Calculated properties

Ag2Ti2P2S11 (Pnma) | r2SCAN+rVV10 | density ρ 3.45 g/cc | energy relative to competing phases -8 meV per atom | cohesive energy (E_coh) 4.06 eV/atom
B2 MgAg, +3% (001) biaxial strain | DFT-LDA (remark: doubtful: the k-mesh, or the interpolation on it, may be too coarse) | min. optical phonon freq. at Γ (imag. as negative) 206.2 cm^-1
gold | DFT (PBEsol) | bulk resistivity at room temperature 2.4 μΩ-cm [observed: resistivity 2.2 μΩ cm (bulk value)]
Co2MnAl (Fm-3m, No. 225) | r2SCAN, from the Fermi surface | mean free-carrier plasma frequency ω_pl 2.20 eV
ZrRuPtSi2 (I-4m2, No. 119) | DFT (PBEsol) | min. optical phonon freq. at Γ (imag. as negative) 110.0 cm^-1 | phonon-induced electrical resistivity parallel to the basal plane at 300 K 26.30 μΩ-cm | phonon-limited resistivity along the c axis at 300 K 13.07 μΩ-cm | electron-phonon coupling strength λ 0.401 | mean free path of electrons at 300 K 7.067 nm
magnesium chloride (Pmma, No. 51), freestanding sheet, 3L | r2SCAN+D3(BJ) | cleavage energy E_cl 0.21 J/m²
TlAcTe2 (I4_1/amd, No. 141) | r2SCAN+rVV10 (remark: without LO-TO splitting) | highest-frequency Γ mode without LO–TO splitting 109 cm^-1
Ba2TiSnO6 (Fm-3m, No. 225) | DFT (PBEsol) | calculated smallest direct gap 2.959 eV
RbO3Br (R3m, No. 160), -1% (0001) biaxial strain | DFT (PBEsol) | V/N 17.5 Å³ per atom
K4Br3F (Pm-3m, No. 221) | DFT-LDA (remark: doubtful: the cell and its end members may not have kept one structure) | mixing enthalpy with respect to Fm-3m KF and Fm-3m KBr 119.0 meV per atom
CeBC8 (C2/m, No. 12) | DFT (PBE) | maximum on-site magnetic moment 0.65 Bohr magnetons | spontaneous magnetization 0.00 T | magnitude of the spin polarization at the Fermi level 0.0 % | energetic preference for ferromagnetism over the lowest-lying alternative ordering -11 meV per magnetic atom
Pt2NiAl (P4/mmm, No. 123) | DFT (PBE) | density ρ 14.25 g/cc | energy relative to competing phases -28 meV per atom | cohesive energy (E_coh) 5.48 eV/atom | Fermi-level density of states 0.68 per eV per atom